Calculated properties

Task: estimate the SOGGA result for O4 Si1 Ti1 (No. 109).
Answer: cell volume V (24 atoms) 217.3 Å³ and volume per atom 9.053 Å³

Task: estimate the r2SCAN+rVV10 result for Ag3 Au1 Te2 (No. 2).
Answer: cell volume V (12 atoms) 282.2 Å³ and volume per atom 23.52 Å³

Q: What does DFT (PBEsol) give for Ba1 Fe1 La1 Mg2 (No. 123)?
A: The cell volume V (Z = 1) is 136.5 Å³.

Task: estimate the DFT (PBE) result for high-temperature clinoenstatite (MgSiO<sub>3</sub>).
Answer: cell volume V (40 atoms) 444.7 Å³